Task: estimate the r2SCAN result for cubic Li<sub>2</sub>CdPb (Fm-3m, No. 225).
Answer: plasma frequency ω<sub>p</sub> 6.97 eV, r.m.s. Fermi speed 11.0 ×10⁵ m/s and ρ<sub>0λ</sub> product 11.3 ×10⁻¹⁶ Ω m²

Q: What does r2SCAN give for CuP (Cmcm)?
A: The plasma frequency ω<sub>p</sub> is 5.95 eV, the r.m.s. Fermi speed is 8.30 ×10⁵ m/s, the ρ<sub>0λ</sub> product is 12.2 ×10⁻¹⁶ Ω m², the ω<sub>p</sub>,min is 5.41 eV, the maximum plasma frequency is 6.59 eV and the product of bulk resistivity and mean free path (ρ<sub>0λ</sub>) along the optimal axis is 10.6 ×10⁻¹⁶ Ω m².

Q: What does r2SCAN give for monoclinic Sc<sub>2</sub>Mn<sub>17</sub>C<sub>2</sub> (C2/m, No. 12)?
A: The plasma frequency ω<sub>p</sub> is 1.30 eV, the r.m.s. Fermi speed is 1.19 ×10⁵ m/s, the ρ<sub>0λ</sub> product is 38.6 ×10⁻¹⁶ Ω m², the ω<sub>p</sub>,min is 1.16 eV, the maximum plasma frequency is 1.52 eV and the product of bulk resistivity and mean free path (ρ<sub>0λ</sub>) along the optimal axis is 31.4 ×10⁻¹⁶ Ω m².

Task: estimate the r²SCAN+rVV10 result for tetragonal Ca<sub>2</sub>Ge<sub>2</sub>Bi (P4/mbm, No. 127).
Answer: plasma frequency ω<sub>p</sub> 3.79 eV, r.m.s. Fermi speed 8.33 ×10⁵ m/s, ρ<sub>0λ</sub> product 29.5 ×10⁻¹⁶ Ω m², ω<sub>p</sub>,min 3.49 eV, maximum plasma frequency 4.34 eV and product of bulk resistivity and mean free path (ρ<sub>0λ</sub>) along the optimal axis 20.0 ×10⁻¹⁶ Ω m²

Q: What does r2SCAN give for Hf3CuN (Cmcm)?
A: The plasma frequency ω<sub>p</sub> is 3.41 eV, the r.m.s. Fermi speed is 3.40 ×10⁵ m/s, the ρ<sub>0λ</sub> product is 16.4 ×10⁻¹⁶ Ω m², the ω<sub>p</sub>,min is 2.75 eV, the maximum plasma frequency is 4.42 eV and the product of bulk resistivity and mean free path (ρ<sub>0λ</sub>) along the optimal axis is 10.9 ×10⁻¹⁶ Ω m².

Task: estimate the r2SCAN result for hexagonal LuAgSn (P6<sub>3</sub>mc, No. 186).
Answer: plasma frequency ω<sub>p</sub> 2.23 eV, r.m.s. Fermi speed 5.88 ×10⁵ m/s, ρ<sub>0λ</sub> product 61.6 ×10⁻¹⁶ Ω m², ω<sub>p</sub>,min 1.54 eV, maximum plasma frequency 2.50 eV and product of bulk resistivity and mean free path (ρ<sub>0λ</sub>) along the optimal axis 50.2 ×10⁻¹⁶ Ω m²

Q: What does r2SCAN give for orthorhombic Ti<sub>2</sub>BC (Cmcm, No. 63)?
A: The plasma frequency ω<sub>p</sub> is 3.73 eV, the r.m.s. Fermi speed is 3.93 ×10⁵ m/s, the ρ<sub>0λ</sub> product is 14.4 ×10⁻¹⁶ Ω m², the ω<sub>p</sub>,min is 3.09 eV, the maximum plasma frequency is 4.56 eV and the product of bulk resistivity and mean free path (ρ<sub>0λ</sub>) along the optimal axis is 9.80 ×10⁻¹⁶ Ω m².

Q: What does r2SCAN give for orthorhombic Y<sub>3</sub>IrPdAl<sub>2</sub>Sn<sub>2</sub> (Amm2, No. 38)?
A: The plasma frequency ω<sub>p</sub> is 3.03 eV, the r.m.s. Fermi speed is 4.29 ×10⁵ m/s, the ρ<sub>0λ</sub> product is 24.6 ×10⁻¹⁶ Ω m², the ω<sub>p</sub>,min is 2.74 eV, the maximum plasma frequency is 3.50 eV and the product of bulk resistivity and mean free path (ρ<sub>0λ</sub>) along the optimal axis is 17.9 ×10⁻¹⁶ Ω m².

Task: estimate the r2SCAN result for monoclinic LaRhSi (P2<sub>1</sub>/c, No. 14).
Answer: plasma frequency ω<sub>p</sub> 1.96 eV, r.m.s. Fermi speed 3.25 ×10⁵ m/s, ρ<sub>0λ</sub> product 44.4 ×10⁻¹⁶ Ω m², ω<sub>p</sub>,min 1.81 eV, maximum plasma frequency 2.19 eV and product of bulk resistivity and mean free path (ρ<sub>0λ</sub>) along the optimal axis 35.9 ×10⁻¹⁶ Ω m²

Q: What does r2SCAN give for tetragonal TiRhPdGe (I-4m2, No. 119)?
A: The plasma frequency ω<sub>p</sub> is 2.96 eV, the r.m.s. Fermi speed is 2.71 ×10⁵ m/s, the ρ<sub>0λ</sub> product is 17.4 ×10⁻¹⁶ Ω m², the ω<sub>p</sub>,min is 2.95 eV, the maximum plasma frequency is 2.99 eV and the product of bulk resistivity and mean free path (ρ<sub>0λ</sub>) along the optimal axis is 16.0 ×10⁻¹⁶ Ω m².

Q: What does r2SCAN give for hexagonal Rb<sub>2</sub>GdF<sub>6</sub> (P-62m, No. 189)?
A: The plasma frequency ω<sub>p</sub> is 0.70 eV, the r.m.s. Fermi speed is 0.57 ×10⁵ m/s, the ρ<sub>0λ</sub> product is 63.8 ×10⁻¹⁶ Ω m², the ω<sub>p</sub>,min is 0.32 eV, the maximum plasma frequency is 1.12 eV and the product of bulk resistivity and mean free path (ρ<sub>0λ</sub>) along the optimal axis is 26.9 ×10⁻¹⁶ Ω m².

Task: estimate the r2SCAN result for cubic Y<sub>7</sub>S<sub>8</sub> (Fm-3m, No. 225).
Answer: plasma frequency ω<sub>p</sub> 4.39 eV, r.m.s. Fermi speed 7.16 ×10⁵ m/s and ρ<sub>0λ</sub> product 19.5 ×10⁻¹⁶ Ω m²